r2SCAN gives CaCuO₂ in P4/mmm a phonon free energy Fph(50 K) of 54 meV per atom, a phonon free energy Fph(100 K) of 53 meV per atom, a phonon free energy Fph(200 K) of 43 meV per atom, a phonon free energy Fph(298 K) of 25 meV per atom, a phonon free energy Fph(600 K) of -69 meV per atom and a phonon free energy Fph(1000 K) of -252 meV per atom.
r2SCAN predicts that Cu₂HgO₄ in I4₁/amd has a phonon free energy Fph(50 K) of 63 meV per atom, a phonon free energy Fph(100 K) of 60 meV per atom, a phonon free energy Fph(200 K) of 47 meV per atom, a phonon free energy Fph(298 K) of 26 meV per atom, a phonon free energy Fph(600 K) of -73 meV per atom and a phonon free energy Fph(1000 K) of -260 meV per atom.
r2SCAN gives BaF₆Mg₂ in P4/mmm a phonon free energy Fph(50 K) of 50 meV per atom, a phonon free energy Fph(100 K) of 48 meV per atom, a phonon free energy Fph(200 K) of 36 meV per atom, a phonon free energy Fph(298 K) of 16 meV per atom, a phonon free energy Fph(600 K) of -87 meV per atom and a phonon free energy Fph(1000 K) of -280 meV per atom.
r2SCAN+rVV10 predicts that C₁₀H₂₂MgO₂ in C2/c has a phonon free energy Fph(50 K) of 238 meV per atom, a phonon free energy Fph(100 K) of 237 meV per atom, a phonon free energy Fph(200 K) of 232 meV per atom, a phonon free energy Fph(298 K) of 224 meV per atom, a phonon free energy Fph(600 K) of 183 meV per atom and a phonon free energy Fph(1000 K) of 95 meV per atom.